Simulation summary

| Formula | Symmetry | Method | Result |
|---|---|---|---|
| monoclinic sodium chromium plutonium selenide (Na3CrPu2Se6) | No. 12 | r2SCAN meta-GGA | electric field gradient V_zz at Cr -0.65 ×10²¹ V/m²; η_Q(Cr) 0.76; magnitude of C_Q(Cr) 2.37 MHz; highest Cr NQR frequency 1.29 MHz |
| triclinic Li2Fe(CO3)(PO4) | No. 2 | r2SCAN+U | electric field gradient V_zz at Fe -1.44 ×10²¹ V/m²; η_Q(Fe) 0.74; electric field gradient V_zz at C 3.05 ×10²¹ V/m²; η_Q(C) 0.35; electric field gradient V_zz at P -1.43 ×10²¹ V/m²; η_Q(P) 0.47 |
| MnPt | P4/mmm | r2SCAN meta-GGA | electric field gradient V_zz at Mn -1.68 ×10²¹ V/m²; η_Q(Mn) 0.00; magnitude of C_Q(Mn) 13.4 MHz; highest Mn NQR frequency 4.03 MHz |
| cubic cobalt tin nitride (Co3SnN) | No. 227 | r2SCAN meta-GGA | electric field gradient V_zz at N 0.45 ×10²¹ V/m²; η_Q(N) 0.57; magnitude of C_Q(N) 0.224 MHz; highest N NQR frequency 0.200 MHz |